Calculated properties

At the PBEsol with the coupling to phonons level, WCoB (Pnma) shows a Sommerfeld coefficient of 1.48 mJ/(mol K²).
At the r2SCAN level, the (100) surface of AgGaGeO4 (I-4) (O-terminated, with O and AgGaGe beneath, from the bulk band edges) shows a surface IP of 7.67 eV.
At the HSE06 level, ScTiRu (P-62m) shows a theoretical energy band gap of 0.00 eV.
According to r2SCAN+rVV10 shifted to the HSE06 gap, C16H14N2O (P21/m) has a theoretical E_onset − Eg of 0.01 eV, a direct absorption edge (α = 10 μm⁻¹) of 4.19 eV, a 589 nm absorption coefficient due to k-conserving transitions of 0.00 per μm and an ideal solar cell efficiency η (thickness L = 0.5 μm, direct absorption) of 11.2 %.